* beta-vanadium(V) oxide (V2O5): r²SCAN+U+rVV10, harmonic upper limit over lower limit of the lowest-frequency gap in the r2SCAN+U phonon spectrum (set to 1 without a gap) 1.09, zero-point energy (r2SCAN+U) 79.1 meV per atom, vibrational contribution to the entropy at T = 298 K from r2SCAN with a Hubbard U correction 117.6 J/(mol K) [observed: V2O5 (orthorhombic, Pmmn): standard entropy = 131 J/(mol K) (298 K)]
* Zr₃Ti₃Ge₂As (P6̄2m): PBEsol+DMFT γ 8.685 mJ/(mol K²)
* K2MgU2Se6 (C2/m): r²SCAN+rVV10 energy above the ground-state hull 21 meV per atom, cohesive energy of the solid 4.44 eV/atom, DOS at the Fermi level 0.24 per eV per atom, band-structure Sommerfeld coefficient γ_band 6.2 mJ/(mol K²), D_calc 5.22 g/cm^3, spin-orbit-corrected formation energy per atom -1.544 eV/atom
* NbCo (Pm-3m): r²SCAN, quasi-harmonic to first order, at constant pressure, with the electrons' part, if any heat capacity at constant pressure at 300 K (r2SCAN) 47.6 J/(mol K)
* Ti₂IrCu (Cmcm): DFT-r2SCAN energy above the ground-state hull 10 meV per atom, cohesive energy of the solid 5.67 eV/atom, DOS at the Fermi level 0.56 per eV per atom, band-structure Sommerfeld coefficient γ_band 5.28 mJ/(mol K²), D_calc 10.01 g/cm^3, spin-orbit-corrected formation energy per atom -0.578 eV/atom
* Ti₃AuGa₂ (P4/mmm): DFT-r2SCAN energy above the ground-state hull 17 meV per atom, cohesive energy of the solid 4.35 eV/atom, DOS at the Fermi level 0.71 per eV per atom, band-structure Sommerfeld coefficient γ_band 10.08 mJ/(mol K²), D_calc 8.36 g/cm^3, spin-orbit-corrected formation energy per atom -0.509 eV/atom
* AgNiO₂ (silver nickelate) (C2/c), (001) facet, t_film = 5.0 Å: PBEsol+DMFT γ 16.896 mJ/(mol K²)
* Au₇InAl₂ (I4/mmm): DFT-r2SCAN energy above the ground-state hull 11 meV per atom, cohesive energy of the solid 3.60 eV/atom, DOS at the Fermi level 0.25 per eV per atom, band-structure Sommerfeld coefficient γ_band 5.8 mJ/(mol K²), D_calc 13.98 g/cm^3, spin-orbit-corrected formation energy per atom -0.256 eV/atom
* NaCd₂InTe₄ (I4̄2m): r²SCAN+rVV10, harmonic ratio of the frequencies just above and just below the lowest phonon gap in r2SCAN (1 for a gapless spectrum) 1.07, vibrational zero-point energy at the r²SCAN level 20.0 meV per atom, vibrational contribution to the entropy at 298 K using the r²SCAN functional 376.0 J/(mol K)
* Ni3Te4Se2 (C2/m): DFT-r2SCAN energy above the ground-state hull 27 meV per atom, cohesive energy of the solid 3.35 eV/atom, DOS at the Fermi level 0.52 per eV per atom, band-structure Sommerfeld coefficient γ_band 10.98 mJ/(mol K²), D_calc 7.39 g/cm^3, spin-orbit-corrected formation energy per atom -0.229 eV/atom
* Ni7Sn8 (P2/m): DFT-r2SCAN energy above the ground-state hull 15 meV per atom, cohesive energy of the solid 4.09 eV/atom, DOS at the Fermi level 0.35 per eV per atom, band-structure Sommerfeld coefficient γ_band 12.4 mJ/(mol K²), D_calc 8.84 g/cm^3, spin-orbit-corrected formation energy per atom -0.178 eV/atom
* Y2Sc4Au3C3 (C2/c): DFT-r2SCAN energy above the ground-state hull 51 meV per atom, cohesive energy of the solid 5.50 eV/atom, DOS at the Fermi level 0.57 per eV per atom, band-structure Sommerfeld coefficient γ_band 16.2 mJ/(mol K²), D_calc 7.71 g/cm^3, spin-orbit-corrected formation energy per atom -0.722 eV/atom
* Hf₄Ti₃ (P6₃/m): DFT-r2SCAN energy above the ground-state hull 49 meV per atom, cohesive energy of the solid 5.61 eV/atom, DOS at the Fermi level 0.85 per eV per atom, band-structure Sommerfeld coefficient γ_band 14.07 mJ/(mol K²), D_calc 10.07 g/cm^3, spin-orbit-corrected formation energy per atom 0.035 eV/atom
* RuWCo₂ (Pmm2), m/n superlattice, m = 1, n = 1: PBEsol+DMFT γ 14.232 mJ/(mol K²)
* Ba₇Sn₃O₂ (Cmmm): DFT-r2SCAN energy above the ground-state hull 88 meV per atom, cohesive energy of the solid 3.88 eV/atom, DOS at the Fermi level 0.21 per eV per atom, band-structure Sommerfeld coefficient γ_band 5.9 mJ/(mol K²), D_calc 5.57 g/cm^3, spin-orbit-corrected formation energy per atom -1.408 eV/atom
* Ca₂N₂Br (C2/c): DFT-r2SCAN energy above the ground-state hull 47 meV per atom, cohesive energy of the solid 4.28 eV/atom, DOS at the Fermi level 0.26 per eV per atom, band-structure Sommerfeld coefficient γ_band 3.10 mJ/(mol K²), D_calc 3.46 g/cm^3
* LiLa₂OsO₆ (P2₁/c): DFT-r2SCAN constant-volume heat capacity at 50 K 37 J/(mol K), constant-volume heat capacity at 100 K 89 J/(mol K), constant-volume heat capacity at 200 K 163 J/(mol K), constant-volume heat capacity at 298 K 199 J/(mol K), constant-volume heat capacity at 600 K 234 J/(mol K), constant-volume heat capacity at 1000 K 244 J/(mol K)
* ScZnAl₂ (Cmcm): DFT-r2SCAN energy above the ground-state hull 49 meV per atom, cohesive energy of the solid 3.57 eV/atom, DOS at the Fermi level 0.28 per eV per atom, band-structure Sommerfeld coefficient γ_band 2.60 mJ/(mol K²), D_calc 4.06 g/cm^3
* amorphous Zn64Ga36 oxide: r²SCAN+rVV10 (remark: a learned potential made the glass) vibrational entropy at 300 K 2.66 k_B per atom, ZPE 62.8 meV per atom
* SrSi2-type barium disilicide (BaSi2): DFT-r2SCAN orientation-averaged linear thermal expansion coefficient α_L(300 K) 11.38 ppm/K, Grüneisen parameter at 300 K 1.314, molar heat capacity at constant pressure and 300 K 69.57 J/(mol K), third-law entropy at 298.15 K 96.09 J/(mol K) [observed: BaSi2 (Pnma): linear thermal expansion coefficient = 8.2 10⁻⁶/K (293 to 923 K)]
* Nb₂AsP (Pc): PET-OMAD-S (machine-learned potential) orientation-averaged linear thermal expansion coefficient α_L(300 K) 7.219 ppm/K, Grüneisen parameter at 300 K 1.572, molar heat capacity at constant pressure and 300 K 90.52 J/(mol K), third-law entropy at 298.15 K 103.32 J/(mol K)
* Sc₆Ru₃Au₂ (Immm): PBEsol+DMFT γ 13.32 mJ/(mol K²)
* TiAu₄ (I4/m): DFT-r2SCAN energy above the ground-state hull 0.0 meV per atom, DOS at the Fermi level 0.38 per eV per atom, band-structure Sommerfeld coefficient γ_band 4.45 mJ/(mol K²), D_calc 16.34 g/cm^3, spin-orbit-corrected formation energy per atom -0.330 eV/atom
* LaCuAl₆ (P4/mmm): DFT-r2SCAN min. optical phonon freq. at Γ (imag. as negative) 76.18 cm^-1, orientation-averaged linear thermal expansion coefficient α_L(300 K) 12.35 ppm/K, Grüneisen parameter at 300 K 1.542, molar heat capacity at constant pressure and 300 K 184.16 J/(mol K), third-law entropy at 298.15 K 225.04 J/(mol K)
* Mg₅Zn₂₄ (I4̄3m): DFT-r2SCAN energy above the ground-state hull 37 meV per atom, cohesive energy of the solid 1.57 eV/atom, DOS at the Fermi level 0.31 per eV per atom, band-structure Sommerfeld coefficient γ_band 21.5 mJ/(mol K²), D_calc 6.37 g/cm^3
* Ag₂MnGeS₄ (I4̄): DFT-r2SCAN S_vib at 50 K 52.8 J/(mol K), S_vib at 100 K 115.2 J/(mol K), S_vib at 200 K 214.4 J/(mol K), S_vib at 298 K 284.0 J/(mol K), S_vib at 600 K 416.8 J/(mol K), S_vib at 1000 K 517.6 J/(mol K)
* Ti2Fe3 (I4/mmm): DFT-r2SCAN energy above the ground-state hull 60 meV per atom, cohesive energy of the solid 4.83 eV/atom, DOS at the Fermi level 0.65 per eV per atom, band-structure Sommerfeld coefficient γ_band 7.65 mJ/(mol K²), D_calc 6.70 g/cm^3
* Co₂Pt₂Ni (Imm2): PBEsol+DMFT γ 84.10 mJ/(mol K²)
* Ca₃Bi₄ (Cmcm): r²SCAN+rVV10 energy above the ground-state hull 48 meV per atom, cohesive energy of the solid 3.17 eV/atom, DOS at the Fermi level 0.38 per eV per atom, band-structure Sommerfeld coefficient γ_band 6.23 mJ/(mol K²), D_calc 7.11 g/cm^3, spin-orbit-corrected formation energy per atom -0.756 eV/atom
* CaBi₆O₄(PO₄)₄ (P1̄): DFT-r2SCAN S_vib at 50 K 78 J/(mol K), S_vib at 100 K 220 J/(mol K), S_vib at 200 K 474 J/(mol K), S_vib at 298 K 676 J/(mol K), S_vib at 600 K 1119 J/(mol K), S_vib at 1000 K 1485 J/(mol K)
* Yb₄AmO(BO₃)₃ (Cm): DFT-r2SCAN energy above the ground-state hull 6 meV per atom, cohesive energy of the solid 6.29 eV/atom, DOS at the Fermi level 0.90 per eV per atom, band-structure Sommerfeld coefficient γ_band 38.2 mJ/(mol K²), D_calc 8.03 g/cm^3, spin-orbit-corrected formation energy per atom -3.096 eV/atom
* Zr₂Pt₉In (P4/mmm): DFT-r2SCAN energy above the ground-state hull 0.0 meV per atom, cohesive energy of the solid 6.33 eV/atom, DOS at the Fermi level 0.34 per eV per atom, band-structure Sommerfeld coefficient γ_band 9.7 mJ/(mol K²), D_calc 17.5 g/cm^3, spin-orbit-corrected formation energy per atom -0.885 eV/atom